Computed values

With GGA-PBEsol, we obtain for CaLiP (space group P63/mmc) a cell volume of 112.0 Å³ and a number of atoms in the cell of 6.
With MACE-MPA-0 (machine-learned potential), we obtain for ordered BeTe0.25S1.75 (space group F-43m) a volume of the conventional unit cell (48 atoms) of 968.1 Å³ and a volume per atom of 20.17 Å³.
With GGA-PBEsol, we obtain for Re2AuAgO8 (space group I-4) a volume of the conventional unit cell (24 atoms) of 324.6 Å³ and a volume per atom of 13.52 Å³.
With r²SCAN, we obtain for Zr2AgB3 (space group R3m) a volume of the conventional unit cell (hexagonal axes) of 457.9 Å³, a number of atoms in the cell of 36 and a volume per atom of 12.72 Å³.
Calculations on PbMo3O8 (space group Immm) with SevenNet-l3i5 (machine-learned potential) yield a volume of the unit cell (Z = 2) of 314.5 Å³ and a volume per atom of 13.11 Å³.
Calculations on TaTiO4 (space group P21/c) with GGA-PBEsol yield a unit cell volume (24 atoms) of 264.4 Å³ and a volume per atom of 11.02 Å³.
Calculations on ZnMg2O3 (space group P-6m2) with MACE-MPA-0 (machine-learned potential) yield a conventional cell volume of 137.3 Å³, a number of atoms in the cell of 12 and a volume per atom of 11.44 Å³.
With r2SCAN+D4, we obtain for tetragonal KBH4 a cell volume (12 atoms) of 140.9 Å³.
Calculations on Ti4O2N3F3 (space group P1) with r2SCAN+D4 yield a conventional cell volume (12 atoms) of 120.0 Å³ and a volume per atom of 10.00 Å³.
With r2SCAN+rVV10, we obtain for NiRbSbF6 (space group P3) (remark: doubtful: it relaxed to a cell whose proportions differ from the given one's by over 8%) a unit cell volume of 142.5 Å³ and a number of formula units Z of 1.
Calculations on SnCa2O4 (space group Pnma) with GGA-PBEsol yield a volume of the unit cell (28 atoms) of 432.3 Å³.
With GGA-PBEsol, we obtain for Co4V3NbSi4 (space group Pm) a unit cell volume (12 atoms) of 144.4 Å³.
With PET-OMAD-S (machine-learned potential), we obtain for AgNaCl2 (space group P4/mmm) a unit cell volume (Z = 1) of 83.34 Å³ and a volume per atom of 20.84 Å³.
Calculations on WNbAlMgN4 (space group Pmma) with r²SCAN yield a volume of the unit cell (Z = 2) of 152.8 Å³.
Calculations on TiHfSi2O8 (space group Immm) with r²SCAN yield a conventional cell volume of 231.0 Å³ and a number of formula units Z of 2.
Calculations on MnS (space group P63/mmc) with DFT-LDA yield a volume of the unit cell (Z = 2) of 49.01 Å³.
Calculations on TaIrCuAl (space group F-43m) with DFT-LDA yield a unit-cell volume of 224.6 Å³ and a number of atoms in the cell of 16.
Calculations on W4ZrHf (space group F-43m) with mBEEF yield a conventional cell volume of 426.7 Å³ and a number of formula units Z of 4.
With PW91, we obtain for In (space group Fm-3m) a unit cell volume of 110.1 Å³ and a number of atoms in the cell of 4.
With r2SCAN+rVV10, we obtain for Mg2S2O4 (space group P2/c) a volume of the conventional unit cell of 1092 Å³ and a number of atoms in the cell of 80.
With r²SCAN, we obtain for Sr2La2NiW2O12 (space group R-3m) a volume of the unit cell (hexagonal axes, Z = 3) of 718.6 Å³.
Calculations on Zn4Ru2Y3 (space group C2/m) with HSEsol yield a unit cell volume of 340.5 Å³ and a number of formula units Z of 2.
With r²SCAN, we obtain for AgAu7 (space group Fm-3m) a unit cell volume (Z = 4) of 559.7 Å³ and a volume per atom of 17.49 Å³.
With GGA-PBE, we obtain for defect chalcopyrite Ga2CdTe4 a conventional cell volume (14 atoms) of 471.3 Å³ and a volume per atom of 33.66 Å³.
With MACE-MPA-0+D3(BJ) (machine-learned potential), we obtain for 2H-MnBaO3 (space group P63/mmc) (remark: not the ground state) a unit cell volume of 141.3 Å³, a number of formula units Z of 2 and a volume per atom of 14.13 Å³.
Calculations on CuK6Si2O8 (space group P-1) with r²SCAN yield a conventional cell volume (17 atoms) of 288.0 Å³ and a volume per atom of 16.94 Å³.
Calculations on CdAgN (space group P-6m2) with DFT-LDA yield a unit cell volume of 51.83 Å³ and a number of formula units Z of 1.
With r²SCAN, we obtain for AlCoGd (space group R-3m) a cell volume (hexagonal axes, Z = 18) of 979.0 Å³ and a volume per atom of 18.13 Å³.
With HSEsol, we obtain for SnCd23Mg8Se32 (space group P-42m) a unit cell volume of 1770 Å³ and a number of formula units Z of 1.
Calculations on AlAg2Pd2 (space group Fmmm) with HSE yield a unit cell volume of 313.6 Å³ and a number of atoms in the cell of 20.
With optB86b-vdW, we obtain for α-GeS a unit cell volume of 165.6 Å³ and a number of formula units Z of 4.
With rev-vdW-DF2, we obtain for NaIn2I3 (space group Immm) a unit cell volume (Z = 2) of 478.7 Å³.